Computed values

With MS-B86bl, we obtain for TaNbN2 (No. 51) a volume of the unit cell of 84.86 Å³ and a number of formula units Z of 2.

With SevenNet-l3i5 (machine-learned potential), we obtain for FePtNi2 (P-6m2) a volume of the unit cell (Z = 1) of 50.36 Å³.

With PET-MAD-S 1.6 (machine-learned potential), we obtain for ZrTi4N5 (No. 12) a volume of the unit cell of 202.1 Å³, a number of formula units Z of 2 and a volume per atom of 10.11 Å³.

Calculations on HfV2CN2 (No. 107) with HSE06 hybrid DFT yield a volume of the unit cell of 118.5 Å³ and a number of atoms in the cell of 12.

With SCAN0, we obtain for Zn4SSe2Te (No. 121) (remark: doubtful: the cell isn't fully relaxed) a volume of the unit cell of 367.6 Å³, a number of formula units Z of 2 and a volume per atom of 22.97 Å³.

With DFT-LDA, we obtain for Pb2SeTe (No. 99) a volume of the unit cell of 120.4 Å³ and a number of formula units Z of 1.

With r2SCAN meta-GGA, we obtain for RhAu8 (No. 139) a volume of the unit cell (18 atoms) of 307.6 Å³.

Calculations on V2H (C2/m) with DFT (PBE) yield a volume of the unit cell of 57.86 Å³, a number of atoms in the cell of 6 and a volume per atom of 9.644 Å³.

Calculations on Na4Ce3PmS8 (R-3m) with r2SCAN meta-GGA yield a volume of the unit cell (hexagonal axes, 48 atoms) of 1186 Å³ and a volume per atom of 24.70 Å³.

Calculations on TaWC (No. 156) with r2SCAN meta-GGA yield a volume of the unit cell of 39.27 Å³, a number of atoms in the cell of 3 and a volume per atom of 13.09 Å³.

Calculations on CuC (P6/mmm) with r²SCAN+rVV10 yield a volume of the unit cell of 93.52 Å³ and a number of formula units Z of 4.

With r2SCAN meta-GGA, we obtain for Li6MnCl8 (No. 225) a volume of the unit cell (Z = 4) of 1095 Å³.

With r²SCAN+rVV10, we obtain for PdScAlTe5 (No. 156) a volume of the unit cell of 232.4 Å³, a number of atoms in the cell of 8 and a volume per atom of 29.05 Å³.

With HSE06 hybrid DFT, we obtain for BaSeO3 (No. 11) a volume of the unit cell (Z = 2) of 176.9 Å³.

With r2SCAN meta-GGA, we obtain for CaSc2TiO6 (No. 146) a volume of the unit cell (hexagonal axes, Z = 3) of 355.4 Å³.

With r2SCAN meta-GGA, we obtain for Na6MnO4 (No. 186) a volume of the unit cell (22 atoms) of 294.8 Å³.